Calculated properties

- YAs3O9 in Cc, hole transport: HSE06+SOC (remark: The holes are so heavy that they may hop rather than move in bands, which the calculation assumes) Seebeck coefficient at 600 K and a carrier concentration of 1e+18 cm⁻³ 766 μV/K, Seebeck coefficient at 600 K and a carrier concentration of 1e+19 cm⁻³ 568 μV/K, Seebeck coefficient at 600 K and a carrier concentration of 1e+20 cm⁻³ 369 μV/K, Seebeck coefficient at 600 K and a carrier concentration of 1e+21 cm⁻³ 170 μV/K
- Mg15ZnO16 in P4/mmm, hole transport: r²SCAN+SOC Seebeck coefficient at 600 K and a carrier concentration of 1e+18 cm⁻³ 731 μV/K, Seebeck coefficient at 600 K and a carrier concentration of 1e+19 cm⁻³ 532 μV/K, Seebeck coefficient at 600 K and a carrier concentration of 1e+20 cm⁻³ 336 μV/K, Seebeck coefficient at 600 K and a carrier concentration of 1e+21 cm⁻³ 155 μV/K
- K2CuVS4 in Fddd, hole transport: HSE06+SOC Seebeck coefficient at 600 K and a carrier concentration of 1e+18 cm⁻³ 744 μV/K, Seebeck coefficient at 600 K and a carrier concentration of 1e+19 cm⁻³ 546 μV/K, Seebeck coefficient at 600 K and a carrier concentration of 1e+20 cm⁻³ 349 μV/K, Seebeck coefficient at 600 K and a carrier concentration of 1e+21 cm⁻³ 161 μV/K
- AgHg2InS4 in I-42m, electrons in the conduction band: HSE06+SOC Seebeck coefficient at 600 K and a carrier concentration of 1e+18 cm⁻³ -306 μV/K, Seebeck coefficient at 600 K and a carrier concentration of 1e+19 cm⁻³ -135 μV/K, Seebeck coefficient at 600 K and a carrier concentration of 1e+20 cm⁻³ -44 μV/K
- BaSn2O2(OH)2 in P2_1/m, hole transport: r²SCAN+SOC Seebeck coefficient at 600 K and a carrier concentration of 1e+18 cm⁻³ 677 μV/K, Seebeck coefficient at 600 K and a carrier concentration of 1e+19 cm⁻³ 479 μV/K, Seebeck coefficient at 600 K and a carrier concentration of 1e+20 cm⁻³ 282 μV/K, Seebeck coefficient at 600 K and a carrier concentration of 1e+21 cm⁻³ 98 μV/K
- RhBO3 in R-3c, electrons: r²SCAN+SOC (remark: The undoped crystal's own electrons and holes change the coefficient by 10 μV/K or more up to 10¹⁸ per cm³ at 900 K, and the second set's often at heavier doping and lower temperature too. Those values hang on the gap, and on giving electrons and holes the same relaxation time. r2SCAN usually makes a gap too narrow. HSE06 gives these bands a gap of 3.13 eV) Seebeck coefficient at 600 K and a carrier concentration of 1e+18 cm⁻³ -807 μV/K, Seebeck coefficient at 600 K and a carrier concentration of 1e+19 cm⁻³ -609 μV/K, Seebeck coefficient at 600 K and a carrier concentration of 1e+20 cm⁻³ -412 μV/K, Seebeck coefficient at 600 K and a carrier concentration of 1e+21 cm⁻³ -223 μV/K
- α-germanium nitride, hole transport: HSE06+SOC Seebeck coefficient at 600 K and a carrier concentration of 1e+18 cm⁻³ 694 μV/K, Seebeck coefficient at 600 K and a carrier concentration of 1e+19 cm⁻³ 496 μV/K, Seebeck coefficient at 600 K and a carrier concentration of 1e+20 cm⁻³ 295 μV/K, Seebeck coefficient at 600 K and a carrier concentration of 1e+21 cm⁻³ 80 μV/K
- CaYAgSe3 in P2_1/m, electrons in the conduction band: r²SCAN+SOC (remark: The undoped crystal's own electrons and holes change the coefficient by 10 μV/K or more up to 10¹⁸ per cm³ at 900 K, and the second set's often at heavier doping and lower temperature too. Those values hang on the gap, and on giving electrons and holes the same relaxation time. r2SCAN usually makes a gap too narrow. HSE06 gives these bands a gap of 1.52 eV) Seebeck coefficient at 600 K and a carrier concentration of 1e+18 cm⁻³ -509 μV/K, Seebeck coefficient at 600 K and a carrier concentration of 1e+19 cm⁻³ -313 μV/K, Seebeck coefficient at 600 K and a carrier concentration of 1e+20 cm⁻³ -136 μV/K